Calculated properties

crystal; theory; result
GaSb0.8125P0.1875/Al0.75In0.25P interface, (001) orientation, at the in-plane lattice constant of In0.27Ga0.73As; HSE06 with spin–orbit coupling; "conduction-band offset (Al0.75In0.25P minus GaSb0.8125P0.1875) -0.404 eV; valence-band offset (GaSb0.8125P0.1875 minus Al0.75In0.25P) 1.45 eV; theoretical band gap of GaSb0.8125P0.1875 0.777 eV; theoretical band gap of Al0.75In0.25P 1.82 eV"
Ga0.0625Al0.9375Sb/InAs interface, (001) orientation, at the in-plane lattice constant of InAs; HSE06 with spin–orbit coupling; "conduction-band offset (InAs minus Ga0.0625Al0.9375Sb) -1.350 eV; valence-band offset (Ga0.0625Al0.9375Sb minus InAs) 0.262 eV; theoretical band gap of Ga0.0625Al0.9375Sb 1.387 eV; theoretical band gap of InAs 0.300 eV"
Ga0.875In0.125As/Al0.25Ga0.75As0.5625Sb0.4375 interface, (001) orientation, at the in-plane lattice constant of GaAs; HSE06 with spin–orbit coupling; "conduction-band offset (Al0.25Ga0.75As0.5625Sb0.4375 minus Ga0.875In0.125As) 0.461 eV; valence-band offset (Ga0.875In0.125As minus Al0.25Ga0.75As0.5625Sb0.4375) -0.424 eV; theoretical band gap of Ga0.875In0.125As 1.09 eV; theoretical band gap of Al0.25Ga0.75As0.5625Sb0.4375 1.13 eV"
GaP0.3125As0.6875/GaP0.0625As0.9375 interface, (001) orientation, at the in-plane lattice constant of AlAs0.8125P0.1875; HSE06 with spin–orbit coupling; "conduction-band offset (GaP0.0625As0.9375 minus GaP0.3125As0.6875) -0.128 eV; valence-band offset (GaP0.3125As0.6875 minus GaP0.0625As0.9375) -0.089 eV; theoretical band gap of GaP0.3125As0.6875 1.611 eV; theoretical band gap of GaP0.0625As0.9375 1.395 eV"
CdTe/Zn0.3125Mg0.6875Te on CdTe(001); HSE06 with spin–orbit coupling; "conduction-band offset (Zn0.3125Mg0.6875Te minus CdTe) 0.737 eV; valence-band offset (CdTe minus Zn0.3125Mg0.6875Te) 0.383 eV; theoretical band gap of CdTe 1.27 eV; theoretical band gap of Zn0.3125Mg0.6875Te 2.39 eV"